First-principles data

r2SCAN+U and HSE06 predicts that BaCoO6Te in C2 has a max. polar LO freq. of 720 cm^-1.
DFT (r2SCAN) predicts that a neutral Pt vacancy defect (Vac_Pt) in FeSi-type AlPt (Pt-rich) has an unrelaxed E_form of 2.40 eV and a net magnetic moment change Δμ of 0.0 μ_B.
DFT (r2SCAN) predicts that HfRh4Y3 in P4/mmm has a spectral extent of optical hyperbolicity of 0.00 eV and an average interband ε₂ between 800 and 2500 nm of 30.
DFT (r2SCAN) gives Sc3Co2RuSn3 in P-62m a maximum local spin magnetic moment μ_spin within a sphere of 1.27 μ_B and a relative energy of the lowest-lying non-altermagnetic spin structure (lowest altermagnet taken as zero) of -4.5 meV per magnetic atom.